Calculated properties

compound  space group  method  result
LiFe₂OF₅  Pc, no. 7  r2SCAN+U  distance between the nearest iron and oxygen atoms 1.81 Å; distance between the nearest iron and fluorine atoms 1.97 Å; distance between the nearest lithium and oxygen atoms 2.01 Å
Y₆ZnTe₂  Pnma, no. 62  r2SCAN+rVV10  distance between the nearest yttrium and zinc atoms 2.97 Å; distance between the nearest yttrium and tellurium atoms 3.08 Å
TiNb₆Mn₂  C2/m, no. 12  r²SCAN  Nb–Nb nearest-neighbor distance 2.72 Å; distance between the nearest titanium and manganese atoms 2.78 Å
K₂SeS₅  P1, no. 1  r2SCAN+rVV10  S–S nearest-neighbor distance 2.01 Å; distance between the nearest selenium and sulfur atoms 2.14 Å; distance between the nearest potassium and sulfur atoms 3.21 Å